DFT results

CrB-type ScSi [Cmcm] (at 2.5 GPa) was studied in DFT-HSE06, where its computed band gap equals 0.0 eV. In experiments on ScSi (Cmcm) at ambient pressure, the band gap is 0 eV (metallic, no gap).

Within DFT-r2SCAN, a MgRh contact to α-Ga₂O₃(112̄0) is found to have an interface energy of -0.52 J/m².

Within DFT-r2SCAN, V₁₀Mn [C2/m] is found to have a states at the Fermi level per eV per atom of its element (V 3d) of 1.16 and a states at the Fermi level per eV per atom of its element (Mn 3d) of 0.59.

MgCo2Si [P4/mmm] was studied in DFT-r2SCAN, where its absorption of a small sphere in water (400 to 700 nm) equals 19 μm²/μm³ and its absorption of a small sphere in water (700 to 1350 nm) equals 4.9 μm²/μm³.

Within PBEsol+DMFT, Ba2ZrNbO6 [P4/mmm] is found to have a largest lasting moment of a d shell in the paramagnet of 0.369 μB, a largest instantaneous moment of a d shell of 1.472 μB and a mass enhancement of the quasiparticles of 1.358.

KCaVCl₆ [P3̄1c] was studied in r2SCAN+U+rVV10, where its energy above hull equals 22 meV/atom and its density equals 2.26 g/cm³.

A tellurium vacancy defect in Ba₆Te₃SeS₂ [C2/m] (Wyckoff position 2a (0, 0, 0)) was studied in DFT-HSE06 (remark: further charges may be stable), where its transition level above valence band (+2/+1) equals 1.51 eV and its transition level below conduction band (+2/+1) equals 0.84 eV.

GdInTeO₆ [P312] was studied in DFT-r2SCAN, where its magnetisation equals 0.67 T.

Pm-3m FeNi3(110) on I41/amd Sn(110) was studied in r2SCAN+rVV10, where its work of separation equals 3.08 J/m², its shortest distance across equals 2.51 Å and its contact potential equals -0.21 eV.

Within r2SCAN+rVV10, PbMgIn₂Br₆ [R3] is found to have a distance to the next valence band of 0.12 eV.

Within DFT-r2SCAN, Sr3MgGe2 [Ibam] (at 600 K) is found to have a frequency below which heat is carried in 100 nm grains (50%) of 42 cm-1 and a frequency below which heat is carried in 100 nm grains (90%) of 129 cm-1.

Within r2SCAN+rVV10, Ca₂MoRuO₆ [C2/m] (remark: doubtful: it includes the strain energy of another functional's geometry) is found to have a formation energy of -2.4 eV/atom.

Cs2PaCl6 [P-3m1] was studied in r2SCAN+rVV10, where its band centre from the valence band top (filled shells, Cl 3p) equals -4.09 eV.

Within vdW-DF2, ZrVW [P4/nmm] is found to have a density of states within about 0.2 eV of the Fermi level of 1.360 states/eV per atom.

Sr2Pd4PtGe3 [P-4m2] was studied in DFT-r2SCAN, where its width of hyperbolic range equals 0.00 eV and its mean interband ε2 from 800 to 2500 nm equals 30.

A (130) slab of BaY₄S₆ [Cmcm] (terminated by Ba (out of BaS), with S (out of BaS) and 2 S beneath) was studied in DFT-r2SCAN, where its surface energy equals 0.6 J/m2.

Within r2SCAN with HSE06 band edges, O vacancy in SrSn(PO4)2 [C2/c] (site 8f at 0.05 0.28 0.1) (remark: further charges may be stable) is found to have a transition level above valence band (+2/0) of 2.89 eV and a transition level below conduction band (+2/0) of 2.94 eV.

AgPbSF [P4/nmm] was studied in DFT-HSE06, where its computed band gap equals 2.2 eV.

Within r2SCAN+rVV10, antimony selenobromide [Pnma] is found to have a nearest neighbours (Sb–Se) of 2.64 Å and a nearest neighbours (Sb–Br) of 2.95 Å.

Within r2SCAN with HSE06 band edges, a CaSi contact to InAlP₂(110) (remark: this method failed a lab check: a barrier's change between two contacts on one III–V crystal; this method failed a lab check: a barrier's change between two nitrides or other such compounds on Si or Ge) is found to have an electron barrier of 1.00 eV and a hole barrier of 1.23 eV.

Within PET-MAD-S 1.6 (machine-learned potential), CsScS2 [R-3m] is found to have a volume of 26 Å³/atom.

Within HSE06 + spin-orbit coupling, conduction-band electrons in orthorhombic tungsten trioxide [Pbcn] is found to have a Seebeck coefficient at 900 K (doping 1e+18 per cm³) of -643 μV/K, a Seebeck coefficient at 900 K (doping 1e+19 per cm³) of -445 μV/K, a Seebeck coefficient at 900 K (doping 1e+20 per cm³) of -250 μV/K and a Seebeck coefficient at 900 K (doping 1e+21 per cm³) of -83 μV/K.

Arsenic incorporated on the oxygen sublattice in magnesium aluminate [I4₁/amd] (1 of 16 replaced) was studied in DFT-HSE06, where its computed widest gap near the Fermi level equals 2.835 eV and its computed gap between filled and empty levels equals 0.000 eV.

plutonium monoantimonide [Fm3̄m] was studied in MS1, where its density of states within about 0.2 eV of the Fermi level equals 3.170 states/eV per atom, its mean Fermi velocity equals 0.796 10⁵ m/s, its spin polarisation near the Fermi level equals 97.63 % and its largest spin moment on one atom equals 5.052 μB. In the lab, PuSb (Fm-3m) shows an ordered moment of 0.63 μB (for Pu).